Computed values

With r2SCAN+rVV10, we obtain for BiCa$_{3}$P [Pnma] (T/K = 300) a cubic forces at classical thermal displacements percent of harmonic of 19, a four phonon percent of heat carrying phonons scattering of 10 and a tunnelling percent of conductivity of 17.

Calculations on TiSi2O6 [C2/c] (at 300 K) with r²SCAN yield a cubic forces at classical thermal displacements percent of harmonic of 13, a four phonon percent of heat carrying phonons scattering of 13 and a tunnelling percent of conductivity of 4.

With r²SCAN, we obtain for Mg$_{3}$Cs$_{4}$H$_{10}$ [Cmce] (T/K = 300) a cubic forces at classical thermal displacements percent of harmonic of 22, a four phonon percent of heat carrying phonons scattering of 15 and a tunnelling percent of conductivity of 10.

Calculations on RuCa$_{3}$O$_{6}$ [P2$_{1}$/c] (T/K = 600) with r²SCAN yield a cubic forces at classical thermal displacements percent of harmonic of 24, a four phonon percent of heat carrying phonons scattering of 20 and a tunnelling percent of conductivity of 41.

With r²SCAN, we obtain for BaSrSi4 [Pnma] (at 300 K) a cubic forces at classical thermal displacements percent of harmonic of 20, a four phonon percent of heat carrying phonons scattering of 9 and a tunnelling percent of conductivity of 13.

With r²SCAN, we obtain for Al$_{2}$Ru [I4/mmm] (T/K = 300) a cubic forces at classical thermal displacements percent of harmonic of 11, a four phonon percent of heat carrying phonons scattering of 4 and a tunnelling percent of conductivity of 0.00.

Calculations on MnNdSbO [P4/nmm] (T/K = 600) with r²SCAN yield a cubic forces at classical thermal displacements percent of harmonic of 26, a four phonon percent of heat carrying phonons scattering of 14 and a tunnelling percent of conductivity of 4.

With r²SCAN, we obtain for BaGeN$_{2}$ [Cmce] (T/K = 300) a cubic forces at classical thermal displacements percent of harmonic of 15, a four phonon percent of heat carrying phonons scattering of 10 and a tunnelling percent of conductivity of 8.

Calculations on In$_{3}$CuP$_{2}$Te$_{2}$ [P$\bar{4}$m2] (T/K = 600) with r2SCAN+rVV10 yield a cubic forces at classical thermal displacements percent of harmonic of 27, a four phonon percent of heat carrying phonons scattering of 29 and a tunnelling percent of conductivity of 2.

With r²SCAN, we obtain for TiLu$_{2}$O$_{5}$ [Pnma] (T/K = 300) a cubic forces at classical thermal displacements percent of harmonic of 14, a four phonon percent of heat carrying phonons scattering of 3 and a tunnelling percent of conductivity of 8.

Calculations on HgCu$_{2}$GeTeS$_{3}$ [Cm] (T/K = 300) with r²SCAN yield a cubic forces at classical thermal displacements percent of harmonic of 23, a four phonon percent of heat carrying phonons scattering of 30 and a tunnelling percent of conductivity of 8.

With r²SCAN, we obtain for CaNb2O6 [Pbcn] (at 300 K) a cubic forces at classical thermal displacements percent of harmonic of 15, a four phonon percent of heat carrying phonons scattering of 7 and a tunnelling percent of conductivity of 14.

Calculations on Y2TeO6 [P21/c] (at 300 K) with r²SCAN yield a cubic forces at classical thermal displacements percent of harmonic of 14, a four phonon percent of heat carrying phonons scattering of 9 and a tunnelling percent of conductivity of 7.

Calculations on sulvanite-type VCu$_{3}$Te$_{4}$ (T/K = 300) with r2SCAN+rVV10 yield a cubic forces at classical thermal displacements percent of harmonic of 20, a four phonon percent of heat carrying phonons scattering of 12 and a tunnelling percent of conductivity of 1.

With r²SCAN, we obtain for ZnMgO$_{2}$ [R$\bar{3}$m] (T/K = 600) a cubic forces at classical thermal displacements percent of harmonic of 22, a four phonon percent of heat carrying phonons scattering of 19 and a tunnelling percent of conductivity of 12.

With r2SCAN+rVV10, we obtain for Cs$_{2}$GeSe$_{4}$ [C2/m] (T/K = 300) a cubic forces at classical thermal displacements percent of harmonic of 23, a four phonon percent of heat carrying phonons scattering of 11 and a tunnelling percent of conductivity of 18.